First-principles data

Q: What does DFT (r2SCAN) give for CmPd3 [Pm-3m]?
A: The theoretical band gap is 0.00 eV.

Task: estimate the DFT (r2SCAN) result for Hf6In2Al [P-62m].
Answer: volume 21.5 Å³/atom